Calculated properties

With DFT-HSE06, we obtain for La3TcO6(BO3) (No. 173) a calculated smallest valence-to-conduction band separation at the same k-point of 2.55 eV.
With DFT-r2SCAN, we obtain for Rb2K2Au2O (Immm) an average QTAIM atomic volume of Rb of 28.2 Å³, an average QTAIM atomic volume of K of 23.7 Å³, an average QTAIM atomic volume of Au of 50.4 Å³ and an average QTAIM atomic volume of O of 21.4 Å³.
Calculations on Mg3Ag2Ga4Al2 (No. 164) with DFT-r2SCAN yield an unscreened plasma frequency of 5.13 eV, a root-mean-square Fermi velocity of 9.38 ×10⁵ m/s, a ρ·λ of 18.6 ×10⁻¹⁶ Ω m², a minimum plasma frequency of 3.58 eV, a maximum Drude plasma frequency of 5.75 eV and a ρ × λ (best axis) of 15.2 ×10⁻¹⁶ Ω m².
Calculations on Lu2BiO2 (No. 139) (at 2.5 GPa) with r2SCAN+SOC yield a DOS near EF (about ±0.2 eV) of 0.113 states/eV per atom.